When Ac₂CdMnO₆ (C2/m, #12) is calculated with r2SCAN+U, the electron density-of-states effective mass is 1.0 mₑ, the effective density of states in the conduction band at 300 K is 2.5e+19 cm^-3, the energy distance to the next-lowest conduction band with the same spin orientation is 0.66 eV, the hole effective mass is 2.0 mₑ, the effective hole mass for density of states calculations is 4.7 mₑ and the VB effective density of states at 300 K is 2.6e+20 cm^-3.
When ordered W₀.₅Mo₀.₅Se₂ (P6̄m2, #187) is calculated with r2SCAN+rVV10, the electron density-of-states effective mass is 2.9 mₑ, the effective density of states in the conduction band at 300 K is 1.2e+20 cm^-3, the ΔE to next CB is 0.35 eV, the hole effective mass is 0.94 mₑ, the effective hole mass for density of states calculations is 0.93 mₑ and the VB effective density of states at 300 K is 2.3e+19 cm^-3.
When Na6InCl8 (Fm-3m) is calculated with DFT-r2SCAN, the electron density-of-states effective mass is 1.4 mₑ, the effective density of states in the conduction band at 300 K is 4.3e+19 cm^-3, the energy distance to the next-lowest conduction band with the same spin orientation is 2.63 eV, the hole effective mass is 3.1 mₑ, the effective hole mass for density of states calculations is 3.4 mₑ and the VB effective density of states at 300 K is 1.6e+20 cm^-3.
When Cd₄O₁₄Te₄ (P1̄, #2) is calculated with DFT-r2SCAN, the electron density-of-states effective mass is 0.93 mₑ, the effective density of states in the conduction band at 300 K is 2.2e+19 cm^-3, the ΔE to next CB is 0.73 eV, the hole effective mass is 5.5 mₑ, the effective hole mass for density of states calculations is 5.7 mₑ and the VB effective density of states at 300 K is 3.5e+20 cm^-3.
When InAlS2 (C2/m) is calculated with r2SCAN+rVV10, the electron density-of-states effective mass is 0.68 mₑ, the effective density of states in the conduction band at 300 K is 1.4e+19 cm^-3, the ΔE to next CB is 0.44 eV, the hole effective mass is 0.99 mₑ, the effective hole mass for density of states calculations is 2.0 mₑ and the VB effective density of states at 300 K is 7e+19 cm^-3.
We ran DFT-r2SCAN on BaCaTa2O7 (Immm) and found that its electron density-of-states effective mass is 1.4 mₑ, its effective density of states in the conduction band at 300 K is 4.1e+19 cm^-3, its ΔE to next CB is 0.08 eV, its hole effective mass is 2.2 mₑ, its effective hole mass for density of states calculations is 5.5 mₑ and its VB effective density of states at 300 K is 3.3e+20 cm^-3.
We ran DFT-r2SCAN on IrNpO₆Sr (P3̄1c, #163) and found that its electron density-of-states effective mass is 9.9 mₑ, its effective density of states in the conduction band at 300 K is 7.8e+20 cm^-3, its energy distance to the next-lowest conduction band with the same spin orientation is 0.00 eV, its hole effective mass is 4.5 mₑ, its effective hole mass for density of states calculations is 3.5 mₑ and its VB effective density of states at 300 K is 1.7e+20 cm^-3.
When C₁₂H₈F₂OS (P1̄, #2) is calculated with r2SCAN+rVV10, the electron density-of-states effective mass is 5.1 mₑ, the effective density of states in the conduction band at 300 K is 2.9e+20 cm^-3, the ΔE to next CB is 0.14 eV, the hole effective mass is 5.5 mₑ, the effective hole mass for density of states calculations is 7.0 mₑ and the VB effective density of states at 300 K is 4.6e+20 cm^-3.
We ran DFT-r2SCAN on NaO₆SbW (Imma, #74) and found that its electron density-of-states effective mass is 3.6 mₑ, its effective density of states in the conduction band at 300 K is 1.7e+20 cm^-3, its ΔE to next CB is 0.01 eV, its hole effective mass is 3.5 mₑ, its effective hole mass for density of states calculations is 7.0 mₑ and its VB effective density of states at 300 K is 4.7e+20 cm^-3.
We ran DFT-r2SCAN on Y2ZnTiO6 (R3) and found that its electron density-of-states effective mass is 9.2 mₑ, its effective density of states in the conduction band at 300 K is 7e+20 cm^-3, its ΔE to next CB is 0.12 eV, its hole effective mass is 3.3 mₑ, its effective hole mass for density of states calculations is 9.5 mₑ and its VB effective density of states at 300 K is 7.3e+20 cm^-3.
When AgTe₂Tl₃ (P2₁/c, #14) is calculated with r2SCAN+rVV10, the electron density-of-states effective mass is 0.20 mₑ, the effective density of states in the conduction band at 300 K is 2.2e+18 cm^-3, the ΔE to next CB is 0.38 eV, the hole effective mass is 0.68 mₑ, the effective hole mass for density of states calculations is 1.3 mₑ and the VB effective density of states at 300 K is 3.7e+19 cm^-3.
We ran r2SCAN+rVV10 on AsSbSr₂Zn (Cmc2₁, #36) and found that its electron density-of-states effective mass is 0.15 mₑ, its effective density of states in the conduction band at 300 K is 1.5e+18 cm^-3, its ΔE to next CB is 0.64 eV, its hole effective mass is 0.40 mₑ, its effective hole mass for density of states calculations is 0.60 mₑ and its VB effective density of states at 300 K is 1.2e+19 cm^-3.
We ran DFT-r2SCAN on strontium magnesium molybdate (Sr₂MgMoO₆) (Fm3̄m, #225) and found that its electron density-of-states effective mass is 3.5 mₑ, its effective density of states in the conduction band at 300 K is 1.6e+20 cm^-3, its ΔE to next CB is 0.50 eV, its hole effective mass is 2.0 mₑ, its effective hole mass for density of states calculations is 5.7 mₑ and its VB effective density of states at 300 K is 3.4e+20 cm^-3.
We ran r2SCAN+U on CoNbO₆Ta (P4₂nm, #102) and found that its electron density-of-states effective mass is 4.9 mₑ, its effective density of states in the conduction band at 300 K is 2.7e+20 cm^-3, its energy distance to the next-lowest conduction band with the same spin orientation is 0.01 eV, its hole effective mass is 5.4 mₑ, its effective hole mass for density of states calculations is 6.6 mₑ and its VB effective density of states at 300 K is 4.3e+20 cm^-3.
When Ag2CuNiF6 (P21/c) is calculated with r2SCAN+U, the electron density-of-states effective mass is 14 mₑ, the effective density of states in the conduction band at 300 K is 1.3e+21 cm^-3, the energy distance to the next-lowest conduction band with the same spin orientation is 1.78 eV, the hole effective mass is 11 mₑ, the effective hole mass for density of states calculations is 11 mₑ and the VB effective density of states at 300 K is 9.2e+20 cm^-3.
When Ba₂Cu₂NpS₅ (C2/m, #12) is calculated with DFT-r2SCAN, the electron density-of-states effective mass is 7.8 mₑ, the effective density of states in the conduction band at 300 K is 5.4e+20 cm^-3, the energy distance to the next-lowest conduction band with the same spin orientation is 0.03 eV, the hole effective mass is 1.3 mₑ, the effective hole mass for density of states calculations is 1.6 mₑ and the VB effective density of states at 300 K is 5.1e+19 cm^-3.
When Ca₃PbSe₄ (Cmmm, #65) is calculated with r2SCAN+rVV10, the electron density-of-states effective mass is 0.64 mₑ, the effective density of states in the conduction band at 300 K is 1.3e+19 cm^-3, the ΔE to next CB is 0.03 eV, the hole effective mass is 0.84 mₑ, the effective hole mass for density of states calculations is 2.2 mₑ and the VB effective density of states at 300 K is 8e+19 cm^-3.
We ran DFT-r2SCAN on O₆Pb₂SbTm (C2/c, #15) and found that its electron density-of-states effective mass is 0.44 mₑ, its effective density of states in the conduction band at 300 K is 7.4e+18 cm^-3 and its ΔE to next CB is 0.76 eV.
We ran DFT-r2SCAN on AcAlH6 (R-3m) and found that its electron density-of-states effective mass is 0.39 mₑ, its effective density of states in the conduction band at 300 K is 6.1e+18 cm^-3, its ΔE to next CB is 1.44 eV, its hole effective mass is 0.84 mₑ, its effective hole mass for density of states calculations is 2.1 mₑ and its VB effective density of states at 300 K is 7.7e+19 cm^-3.
We ran DFT-r2SCAN on AgS₄ScZr (Imma, #74) and found that its electron density-of-states effective mass is 0.43 mₑ, its effective density of states in the conduction band at 300 K is 7.2e+18 cm^-3, its ΔE to next CB is 0.10 eV, its hole effective mass is 0.64 mₑ, its effective hole mass for density of states calculations is 0.84 mₑ and its VB effective density of states at 300 K is 1.9e+19 cm^-3.
When FeLiO₆Pu (P4₂nm, #102) is calculated with DFT-r2SCAN, the electron density-of-states effective mass is 27 mₑ, the effective density of states in the conduction band at 300 K is 3.4e+21 cm^-3, the energy distance to the next-lowest conduction band with the same spin orientation is 0.00 eV, the hole effective mass is 16 mₑ, the effective hole mass for density of states calculations is 19 mₑ and the VB effective density of states at 300 K is 2.2e+21 cm^-3.
We ran r2SCAN+rVV10 on InKRb₂Sb₂ (Ibam, #72) and found that its electron density-of-states effective mass is 0.77 mₑ, its effective density of states in the conduction band at 300 K is 1.7e+19 cm^-3, its ΔE to next CB is 0.34 eV, its hole effective mass is 1.9 mₑ, its effective hole mass for density of states calculations is 3.0 mₑ and its VB effective density of states at 300 K is 1.3e+20 cm^-3.
We ran r2SCAN+U on BaCaF₇W (P2₁/c, #14) and found that its electron density-of-states effective mass is 0.55 mₑ, its effective density of states in the conduction band at 300 K is 1e+19 cm^-3, its energy distance to the next-lowest conduction band with the same spin orientation is 0.83 eV, its effective hole mass for density of states calculations is 26 mₑ, its VB effective density of states at 300 K is 3.3e+21 cm^-3 and its valence-band separation E_v1 − E_v2 within the VBM spin channel is 0.00 eV.
We ran r2SCAN+U on Br₈CeInSn₂ (P2/m, #10) and found that its electron density-of-states effective mass is 10 mₑ, its effective density of states in the conduction band at 300 K is 7.9e+20 cm^-3, its energy distance to the next-lowest conduction band with the same spin orientation is 0.00 eV, its E_CBM(opposite spin) − E_CBM is 0.47 eV, its hole effective mass is 0.88 mₑ and its effective hole mass for density of states calculations is 1.3 mₑ.
When Ge₆N₁₁Y₃ (P4bm, #100) is calculated with DFT-r2SCAN, the electron density-of-states effective mass is 0.63 mₑ, the effective density of states in the conduction band at 300 K is 1.3e+19 cm^-3, the ΔE to next CB is 0.10 eV, the hole effective mass is 2.4 mₑ, the effective hole mass for density of states calculations is 2.7 mₑ and the VB effective density of states at 300 K is 1.1e+20 cm^-3.
When H₈Na₆V (Fm3̄m, #225) is calculated with DFT-r2SCAN, the electron density-of-states effective mass is 0.96 mₑ, the effective density of states in the conduction band at 300 K is 2.4e+19 cm^-3, the energy distance to the next-lowest conduction band with the same spin orientation is 0.17 eV, the hole effective mass is 15 mₑ, the effective hole mass for density of states calculations is 24 mₑ and the VB effective density of states at 300 K is 2.9e+21 cm^-3.
When Nd2WO6 (C2/c) is calculated with DFT-r2SCAN, the electron density-of-states effective mass is 5.0 mₑ, the effective density of states in the conduction band at 300 K is 2.8e+20 cm^-3, the ΔE to next CB is 0.00 eV, the hole effective mass is 2.7 mₑ, the effective hole mass for density of states calculations is 5.5 mₑ and the VB effective density of states at 300 K is 3.3e+20 cm^-3.
We ran r2SCAN+rVV10 on B₂MoO₁₂Pb₆ (Cmcm, #63) and found that its electron density-of-states effective mass is 0.83 mₑ, its effective density of states in the conduction band at 300 K is 1.9e+19 cm^-3, its ΔE to next CB is 0.27 eV, its hole effective mass is 1.0 mₑ, its effective hole mass for density of states calculations is 1.2 mₑ and its VB effective density of states at 300 K is 3.1e+19 cm^-3.
We ran DFT-r2SCAN on Rb5SiO4(OH) (C2/m) and found that its electron density-of-states effective mass is 0.47 mₑ, its effective density of states in the conduction band at 300 K is 8.1e+18 cm^-3, its ΔE to next CB is 0.91 eV, its hole effective mass is 17 mₑ, its effective hole mass for density of states calculations is 16 mₑ and its VB effective density of states at 300 K is 1.6e+21 cm^-3.
When CdF₈Rb₆ (Fm3̄m, #225) is calculated with DFT-r2SCAN, the electron density-of-states effective mass is 0.57 mₑ, the effective density of states in the conduction band at 300 K is 1.1e+19 cm^-3, the ΔE to next CB is 2.09 eV, the effective hole mass for density of states calculations is 44 mₑ, the VB effective density of states at 300 K is 7.4e+21 cm^-3 and the E(VB) − E(VB−1) is 0.00 eV.
We ran r2SCAN+U on PbTiF5 (C2/c) and found that its electron density-of-states effective mass is 22 mₑ, its effective density of states in the conduction band at 300 K is 2.6e+21 cm^-3, its energy distance to the next-lowest conduction band with the same spin orientation is 0.04 eV, its hole effective mass is 12 mₑ, its effective hole mass for density of states calculations is 15 mₑ and its VB effective density of states at 300 K is 1.4e+21 cm^-3.
We ran DFT-r2SCAN on Hg₂O₆PdPu (C2/m, #12) and found that its electron density-of-states effective mass is 8.9 mₑ, its effective density of states in the conduction band at 300 K is 6.7e+20 cm^-3, its energy distance to the next-lowest conduction band with the same spin orientation is 0.01 eV, its hole effective mass is 3.0 mₑ, its effective hole mass for density of states calculations is 8.4 mₑ and its VB effective density of states at 300 K is 6.1e+20 cm^-3.